Calculated properties

crystal & symmetry & system & functional & remark & result \\
\hline
Al₃V₄ & I4/mmm, #139 & - & r2SCAN & - & average QTAIM charge of V 0.03 e; average QTAIM charge of Al -0.04 e \\
P₂RhTi₆ & P6̄2m, #189 & - & r2SCAN & - & average QTAIM charge of Ti 1.09 e; average QTAIM charge of Rh -2.46 e; average QTAIM charge of P -2.03 e \\
Na₃Np₂PuS₆ & C2/m, #12 & - & r2SCAN & - & electron mass parallel to the b-axis 0.97 m_e; effective electron mass at 3° to the [101] direction 13 m_e; effective electron mass at 4° to the [101̄] direction 43 m_e \\
In₂P₄SnZn(110) slab & I4̄2m, #121 & top layer ZnSnP₂, then P, from the bulk band edges & HSE06 & - & surface EA 4.20 eV \\
barium zincate (BaZnO₂) & Cmcm, #63 & - & r2SCAN & - & electron band mass 0.37 m_e \\
Cd2SeTe & Pmn21 & - & PBEsol & - & lowest zone-center optical phonon frequency (negative if imaginary) 31.98 cm⁻¹; lattice thermal conductivity (κxx + κyy + κzz)/3 at 300 K 4.555 W/m·K; lattice thermal conductivity (κxx + κyy + κzz)/3 at 300 K with one isotope per element 4.603 W/m·K \\
AgIIn₂S₃ & Cm, #8 & - & HSE06 & - & lowest zone-center optical phonon frequency (negative if imaginary) 23.13 cm⁻¹ \\
LaPt2PdSi2 & C2/m & Ir substituting for Pt, 1 in 8 & optB88-vdW & - & D(E) averaged from about 0.4 eV below to about 0.4 eV above EF 0.427 states/eV per atom \\
AgCNO & Cmcm, #63 & biaxially strained by +2% in the (100) plane & MACE-MPA-0+D3(BJ) (machine-learned potential) & doubtful: it relaxed to a cell whose proportions differ from the given one's by over 8% & total energy per atom referenced to zero strain 2.723 meV per atom; mean in-plane stress σ∥ (positive = tensile) 1.419 GPa \\
Gd₂(C₂O₄)(HPO₃)₂·4H₂O & P1̄, #2 & - & r2SCAN & - & theoretical minimum vertical gap between the valence and conduction bands 4.30 eV \\
Ba₂Bi₂SSr₂ & I4/mmm, #139 & - & r2SCAN + spin-orbit coupling & The undoped crystal's own electrons and holes change the coefficient by 10 μV/K or more up to 10¹⁸ per cm³ at 600 K and up to 10¹⁹ at 900 K, and the second set's often at heavier doping and lower temperature too. Those values hang on the gap, and on giving electrons and holes the same relaxation time. r2SCAN usually makes a gap too narrow & undoped thermopower S at 300 K with relaxation time inversely proportional to the DOS -523 μV/K; undoped thermopower S at 600 K with relaxation time inversely proportional to the DOS -296 μV/K; undoped thermopower S at 900 K with relaxation time inversely proportional to the DOS -203 μV/K \\
NaSbO₃–PbHfₓTi₁₋ₓO₃ (x = 0.25) heterointerface on a (001) CaZr₀.₅Ge₀.₅O₃ substrate & - & - & a dielectric-dependent hybrid + spin-orbit coupling & this method failed a lab check: barrier for electrons & CBO (PbHf₀.₂₅Ti₀.₇₅O₃ relative to NaSbO₃) 0.975 eV \\
Ag₃AlBa₂Zn₄ & P4̄m2, #115 & - & r2SCAN & - & reflectivity for light of wavelength 450 nm 63 %; reflectivity for light of wavelength 550 nm 67 %; reflectivity for light of wavelength 633 nm 73 %; reflectivity for light of wavelength 650 nm 73 % \\
ZrGeSb & P4/nmm & - & r2SCAN+rVV10 & - & total magnetic moment per atom 0.00 μ_B/atom \\
germanium ditelluride (GeTe₂) & I4̄2d, #122 & (110) slab, t_film = 12.4 Å & BEEF-vdW & - & surface ionization energy 5.17 eV \\
TaRuIrZn & F-43m & - & r2SCAN & - & absorption cross section per unit volume of a small sphere in water from 400 to 700 nm 6.7 μm²/μm³; absorption cross section per unit volume of a small sphere in water from 700 to 1350 nm 2.3 μm²/μm³ \\